First-principles data

C₁₀H₁₅AuClOP (P1̄) by r2SCAN+rVV10 shifted to the HSE06 gap -> n(589 nm) at 43° from the b axis 1.73, RI at 589 nm (vibration direction 34° from a) 1.89, n at 589 nm along the indicatrix axis 23° from the crystallographic c axis 1.95
Sr₂SnSe₂S₂ (P2₁/m) by r2SCAN+rVV10 shifted to the HSE06 gap -> n_b(589 nm) 2.44, principal refractive index at 589 nm (axis close to the bc-plane normal) 2.45, n at 589 nm along the indicatrix axis 3° from the crystallographic c axis 2.59
La₂P₃N₇ (C2/c) by r2SCAN shifted to the HSE06 gap -> RI at 589 nm (vibration direction 36° from a) 2.23, n at 589 nm along the indicatrix axis 15° from the crystallographic c axis 2.25, n_b(589 nm) 2.33
BaSnF₆ (R3̄) by r2SCAN shifted to the HSE06 gap -> index of refraction at 589 nm for light polarized perpendicular to the c-axis 1.51, refractive index at 589 nm for light polarized along c 1.53